DFT results

We ran DFT (LDA) on L12 Ni₃Si (311) (6.3 Å slab) (remark: doubtful: it includes the strain energy of another functional's geometry) and found that its specific surface energy is 2.84 J/m². We ran r²SCAN+rVV10 on CdIn₄Sb₄Se (10-11) in No. 160 and found that its specific surface energy is 0.64 J/m². When SmHgW₂O₈ (001) in No. 2 is calculated with r²SCAN+rVV10, the specific surface energy is 0.44 J/m². We ran r²SCAN+rVV10 on NO₂ (01-15) in No. 148 (remark: perhaps lowered by a distortion) and found that its specific surface energy is 0.10 J/m². When IrCo₄Al₅ (010) in No. 65 (10.1 Å slab) is calculated with DFT (PBEsol), the specific surface energy is 2.45 J/m². We ran DFT (r2SCAN) on LaThSiO₄N (100) in No. 14 and found that its specific surface energy is 0.58 J/m². When BiMg₂FeO₆ (2-1-13) in No. 146 is calculated with DFT (r2SCAN) (remark: may be polar), the specific surface energy is 0.96 J/m². We ran DFT (r2SCAN) on LaRhGe₃ (100) in No. 107 (terminated by LaRhGe₃ over LaRhGe₃) and found that its specific surface energy is 1.03 J/m². We ran DFT (r2SCAN) on φ-Mn₃Al₁₀ (10-12) and found that its specific surface energy is 1.48 J/m². We ran DFT (r2SCAN) on MnCo₄Pb₆ (110) in No. 8 and found that its specific surface energy is 0.34 J/m². We ran DFT (r2SCAN) on the (11-26) surface of Th4Ir7Cu in R-3m and found that its specific surface energy is 1.76 J/m². We ran MEAM (force field) on Mn₅Co (10-10) in No. 189 (11.1 Å slab) and found that its specific surface energy is 1.64 J/m². When Fe₂CoGa (311) in No. 216 is calculated with DFT (r2SCAN), the specific surface energy is 2.02 J/m². We ran DFT (r2SCAN) on Cd₄OS₃ (010) in No. 31 (terminated by Cd₂S₂ over CdO) and found that its specific surface energy is 0.49 J/m². We ran hybrid DFT (HSE06) on ScCuSSe (001) in No. 12 (11.7 Å slab) and found that its specific surface energy is 0.26 J/m². We ran DFT (r2SCAN) on the (011) surface of Sr3Al2Sn2 in Immm (ending in half a plane of Sr over Sr and Sn) and found that its specific surface energy is 0.85 J/m². We ran DFT (PBEsol) on the (001) surface of RhAs in Pnma and found that its specific surface energy is 1.05 J/m². When La₄AgTe₃ (121) in No. 13 is calculated with DFT (r2SCAN), the specific surface energy is 0.51 J/m². We ran DFT (r2SCAN) on BaAg₂Te₂ (111) in No. 62 and found that its specific surface energy is 0.44 J/m². We ran DFT (r2SCAN) on ScP₅ (10-2) in No. 11 and found that its specific surface energy is 0.77 J/m². We ran DFT (r2SCAN) on Pt₂NiAgAl₆ (11-20) in No. 156 (4.2 Å slab) and found that its specific surface energy is 1.45 J/m². We ran DFT (r2SCAN) on UCu₄Ag (100) in No. 216 (terminated by half a layer of Ag over 2 Cu) and found that its specific surface energy is 1.50 J/m². When K₃I₂Br (10-11) in No. 164 is calculated with DFT (r2SCAN), the specific surface energy is 0.19 J/m². When half-Heusler LiMgSb (111) in No. 216 is calculated with r²SCAN+rVV10 (remark: may be polar), the specific surface energy is 0.65 J/m².